DFT results

r2SCAN predicts that Ta5Si3B (space group P6_3/mcm) has a magnetic moment per formula unit of 0.00 μB.
PBE gives Eu2HgCd (space group I4/mmm) (remark: another spin order may be lower) a magnetic moment per formula unit of 14.05 μB.